First-principles data

| crystal | space group | system | theory | result | expt. |
|---|---|---|---|---|---|
| SrLaAlS4 | P21/m, no. 11 | p-type transport | r²SCAN + spin-orbit coupling | Seebeck coefficient at 600 K (doping 1e+18 per cm³) 636 μV/K; Seebeck coefficient at 600 K (doping 1e+19 per cm³) 438 μV/K; Seebeck coefficient at 600 K (doping 1e+20 per cm³) 242 μV/K; Seebeck coefficient at 600 K (doping 1e+21 per cm³) 66 μV/K | - |
| rock-salt TaN | - | - | vdW-DF3-opt2 | energy of formation -1.1 eV/atom | TaN (phase not stated): formation enthalpy -58.2 kcal/mol (298 K) |
| RbCrO3Cl | P21/c, no. 14 | (001) face, terminated by O over RbCrCl | r2SCAN meta-GGA | outer atoms move out from slab middle (O) -0.15 Å | - |
| RhGeTe | Pbca, no. 61 | V_Ge defect, growth conditions most conducive to defect formation | r²SCAN with HSE06 band edges | formation energy with Fermi level at valence band top (charge 0) 2.40 eV; formation energy with Fermi level at valence band top (charge -1) 3.12 eV; formation energy with Fermi level at valence band top (charge -2) 3.97 eV; formation energy with Fermi level at valence band top (charge -3) 5.04 eV | - |
| Ni4GaSi7 | P-43m | - | DFT-LDA | bulk modulus 165 GPa | - |
| Y5In3Al | P63/mcm | - | r2SCAN meta-GGA | hydrostatic bulk modulus 57.8 GPa | - |
| SrMn(PO4)2 | C2/m | - | r²SCAN+U shifted to the HSE06 gap | refractive index at 589 nm (at 34° from a) 1.92; refractive index at 589 nm (at 7° from b) 1.98; refractive index at 589 nm (at 31° from c) 1.99 | - |
| La2TiPt3Ge4 | P-4m2, no. 115 | - | r2SCAN meta-GGA | absorption of a small sphere in water (400 to 700 nm) 17 μm²/μm³; absorption of a small sphere in water (700 to 1350 nm) 5.2 μm²/μm³ | - |
| Cu5Ga3Al2Se9S | C2, no. 5 | (211) face | r2SCAN meta-GGA | surface energy 0.5 J/m2 | - |
| Na2ZnGeS4 | I-4 | - | r2SCAN meta-GGA | hole mass (in the ab plane) 1.3 m_e; hole mass (along c) 0.57 m_e | - |
| MgSnBr6 | P312, no. 149 | - | r2SCAN meta-GGA | elastic constant C13 19.36 GPa; elastic constant C33 59.47 GPa; elastic constant C44 16.07 GPa; Poisson's ratio (Hill average) 0.276; longitudinal speed of sound in a polycrystal 3.420 km/s; transverse speed of sound in a polycrystal 1.903 km/s | - |
| TaMnPt14 | P4/mmm, no. 123 | - | r2SCAN meta-GGA | states at the Fermi level 1.06 per eV per atom | - |
| orthorhombic LiInS2 | - | temperature: 300 K | r2SCAN meta-GGA | median free path (heat carriers) 100 nm; median speed (heat carriers) 2.0 km/s; median lifetime (heat carriers) 42 ps | - |
| MoO3(100)/InN(10-10) stack | - | - | r²SCAN+rVV10 with HSE06 band edges | valence offset (film less substrate) -2.25 eV; conduction offset (film less substrate) 0.272 eV | - |
| TiW2Co | Fm-3m, no. 225 | - | DFT (PBEsol) | density 14.00 g/cm³; energy above competing phases 421 meV/atom; states at Fermi level 0.91 per eV per atom | - |
| Pd5Al3 | Pbam | at 300 K | r2SCAN meta-GGA | median free path (heat carriers) 11 nm; median speed (heat carriers) 2.2 km/s; median lifetime (heat carriers) 4.8 ps | - |